Computed values

formula; space group; functional; maximum magnitude of the atomic-sphere moment μ(Ni) [μB]
AgNiSe3; C2/m; HSE06; 1.15